Computed values

Crystal  Space group  Functional  Result
BaYAlS4  P21/m  r2SCAN+rVV10  conventional cell volume (14 atoms) 342.7 Å³
Sr₈Te₃SeH₈  C2/m, No. 12  HSE06  conventional cell volume (40 atoms) 882.4 Å³
SrSnO3  P21/m  r2SCAN  conventional cell volume (Z = 2) 166.8 Å³
Sr5Br8  P4/n  r2SCAN  conventional cell volume 906.9 Å³; number of atoms in the cell 26
LiIrSn₂  Cmcm, No. 63  PBEsol  conventional cell volume (16 atoms) 317.1 Å³
In2Ti9N8  P-3m1  r2SCAN  conventional cell volume 212.6 Å³; number of formula units Z 1
Zr6FeSb2  P-62m  r2SCAN  conventional cell volume (Z = 1) 191.2 Å³; volume per atom 21.24 Å³
HfTi₂Se₆  C2/m, No. 12  optPBE-vdW  conventional cell volume (18 atoms) 434.5 Å³; volume per atom 24.14 Å³
KAlS₂  C2/c, No. 15  PBEsol  conventional cell volume (16 atoms) 418.8 Å³
AgInSiSe₄  I4̄, No. 82  r2SCAN  conventional cell volume 364.8 Å³; number of formula units Z 2
CuCdPS4  Pna21  r2SCAN  conventional cell volume 579.6 Å³; number of atoms in the cell 28
Lu₄O₅  C2, No. 5  r2SCAN  conventional cell volume 1112 Å³; number of formula units Z 8